Simulation summary

hexagonal Al6 La1 Y2 [P6/mmm, no. 191]; DFT (r2SCAN); Al 3p PDOS per atom integrated over occupied states: 2.2; DOS-weighted average of E − E_F over occupied Al 3p states: -2.62 eV
orthorhombic O7 Pu2 Rb2 Sr1 [Aem2, no. 39]; r2SCAN+U; Rb 4p PDOS per atom integrated over occupied states: 5.9; Rb 4p-band center vs. VBM (occupied states): -9.88 eV; Pu 6d PDOS per atom integrated over occupied states: 1.6; Pu 6d-band center vs. VBM (occupied states): -3.23 eV; Pu 5f PDOS per atom integrated over occupied states: 4.7; Pu 5f-band center vs. VBM (occupied states): -1.70 eV
CaNbRh [P4/nmm]; r2SCAN+rVV10; Nb 4d PDOS per atom integrated over occupied states: 4.1; DOS-weighted average of E − E_F over occupied Nb 4d states: -2.75 eV; Rh 4d PDOS per atom integrated over occupied states: 8.4; DOS-weighted average of E − E_F over occupied Rh 4d states: -3.04 eV
rhombohedral Au4 Cu1 Y1 Zn2 [R-3m, no. 166]; DFT (r2SCAN); Y 4d PDOS per atom integrated over occupied states: 2.2; DOS-weighted average of E − E_F over occupied Y 4d states: -2.61 eV; Cu 3d PDOS per atom integrated over occupied states: 9.8; DOS-weighted average of E − E_F over occupied Cu 3d states: -2.63 eV; Au 5d PDOS per atom integrated over occupied states: 9.7; DOS-weighted average of E − E_F over occupied Au 5d states: -4.97 eV
trigonal Cl6 In1 Th1 Tl1 [P-31c, no. 163]; r2SCAN+rVV10; Tl 6s PDOS per atom integrated over occupied states: 2.0; Tl 6s-band center vs. VBM (occupied states): -3.41 eV; Tl 6p PDOS per atom integrated over occupied states: 0.6; In 5s PDOS per atom integrated over occupied states: 2.0; In 5s-band center vs. VBM (occupied states): -1.55 eV; In 5p PDOS per atom integrated over occupied states: 0.7
monoclinic Au2 Cl1 Cs6 I3 [C2/m, no. 12]; r2SCAN+rVV10; Cs 5p PDOS per atom integrated over occupied states: 6.0; Cs 5p-band center vs. VBM (occupied states): -7.29 eV; Au 5d PDOS per atom integrated over occupied states: 10; Au 5d-band center vs. VBM (occupied states): -1.07 eV; I 5p PDOS per atom integrated over occupied states: 5.7; I 5p-band center vs. VBM (occupied states): -0.78 eV
hexagonal Cu1 N2 Ti4 Zn1 [P-6m2, no. 187]; DFT (r2SCAN); N 2p PDOS per atom integrated over occupied states: 4.1; DOS-weighted average of E − E_F over occupied N 2p states: -5.57 eV
hexagonal Au2 Ir1 Zn3 Zr3 [P-62m, no. 189]; DFT (r2SCAN); Zn 3d PDOS per atom integrated over occupied states: 9.9; DOS-weighted average of E − E_F over occupied Zn 3d states: -7.28 eV
monoclinic Cs1 Rb1 Ru2 S4 [Cm, no. 8]; r2SCAN+rVV10; S 3p PDOS per atom integrated over occupied states: 4.6; S 3p-band center vs. VBM (occupied states): -3.76 eV
ZnNi2IrO6 [R3]; r2SCAN+U; Zn 3d PDOS per atom integrated over occupied states: 9.9; Zn 3d-band center vs. VBM (occupied states): -5.07 eV; Ni 3d PDOS per atom integrated over occupied states: 8.2; Ni 3d-band center vs. VBM (occupied states): -3.07 eV; Ir 5d PDOS per atom integrated over occupied states: 6.2; Ir 5d-band center vs. VBM (occupied states): -4.74 eV
RbMnCmWO6 [P21]; r2SCAN+U; Rb 4p PDOS per atom integrated over occupied states: 6.0; Rb 4p-band center vs. VBM (occupied states): -10.46 eV; Mn 3d PDOS per atom integrated over occupied states: 5.2; Mn 3d-band center vs. VBM (occupied states): -2.81 eV; Cm 6d electron count per atom (filled states): 1.2; mean energy of filled Cm 6d states referenced to the top of the valence band: -4.12 eV
tetragonal Cu2 La1 Sn2 [P4/nmm, no. 129]; DFT (r2SCAN); Sn 5s PDOS per atom integrated over occupied states: 1.4; DOS-weighted average of E − E_F over occupied Sn 5s states: -7.59 eV; Sn 5p PDOS per atom integrated over occupied states: 3.0; DOS-weighted average of E − E_F over occupied Sn 5p states: -2.85 eV
hexagonal Ba1 Ir1 O3 [P63mc, no. 186]; DFT (r2SCAN); Ba 5p PDOS per atom integrated over occupied states: 5.9; DOS-weighted average of E − E_F over occupied Ba 5p states: -12.41 eV; Ir 5d PDOS per atom integrated over occupied states: 6.7; DOS-weighted average of E − E_F over occupied Ir 5d states: -3.99 eV; O 2p PDOS per atom integrated over occupied states: 4.9; DOS-weighted average of E − E_F over occupied O 2p states: -4.14 eV
monoclinic As1 F4 Rb1 [P21, no. 4]; DFT (r2SCAN); Rb 4p PDOS per atom integrated over occupied states: 6.0; Rb 4p-band center vs. VBM (occupied states): -7.75 eV; As 4s PDOS per atom integrated over occupied states: 1.5; As 4s-band center vs. VBM (occupied states): -6.35 eV; As 4p PDOS per atom integrated over occupied states: 1.4; As 4p-band center vs. VBM (occupied states): -3.92 eV
Ce2PuS6 [Immm]; DFT (r2SCAN); Ce 5d PDOS per atom integrated over occupied states: 2.0; Ce 4f PDOS per atom integrated over occupied states: 1.1; Ce 4f-band center vs. VBM (occupied states): -0.99 eV; Pu 6d PDOS per atom integrated over occupied states: 2.3; Pu 5f PDOS per atom integrated over occupied states: 5.1; Pu 5f-band center vs. VBM (occupied states): -1.33 eV
trigonal In2 La3 Mg1 [P-3m1, no. 164]; DFT (r2SCAN); La 5d PDOS per atom integrated over occupied states: 2.3; DOS-weighted average of E − E_F over occupied La 5d states: -1.43 eV; La 4f PDOS per atom integrated over occupied states: 0.1; DOS-weighted average of E − E_F over occupied La 4f states: -0.83 eV; In 5s PDOS per atom integrated over occupied states: 1.2; DOS-weighted average of E − E_F over occupied In 5s states: -5.29 eV